We ran a learned potential, harmonic, at constant volume, on a structure that the potential relaxed and DFT didn't on CaLaN₂H [R3m, #160] and found that its harmonic heat capacity at 298 K by a learned potential is 92.0 J/(mol K).